Task: estimate the r2SCAN meta-GGA result for Ga7P6Sb (No. 160).
Answer: cell volume V (hexagonal axes, Z = 3) 897.6 Å³ and volume per atom 21.37 Å³

Task: estimate the HSE06 hybrid DFT result for Na2Al2OSe3 (No. 5).
Answer: conventional cell volume (16 atoms) 355.0 Å³

Q: What does r2SCANh give for AgMg23W7ReO48 (No. 1)?
A: The cell volume V is 816.8 Å³ and the number of formula units Z is 1.

Task: estimate the HSE06 hybrid DFT result for Sc2Zn4AlGa3 (No. 21).
Answer: volume of the conventional unit cell (20 atoms) 344.7 Å³

Q: What does r2SCAN+rVV10 give for NiHfTe4 (No. 11)?
A: The conventional cell volume (Z = 2) is 316.6 Å³.

Task: estimate the PET-MAD-S 1.6 (machine-learned potential) result for PbFCl-type BaFBr.
Answer: unit cell volume 153.0 Å³ and number of atoms in the cell 6

Task: estimate the r2SCAN+rVV10 result for La2S3 (No. 62).
Answer: cell volume 498.8 Å³ and number of atoms in the cell 20

Task: estimate the AFQMC result for B1 BeO.
Answer: unit-cell volume (Z = 4) 47.62 Å³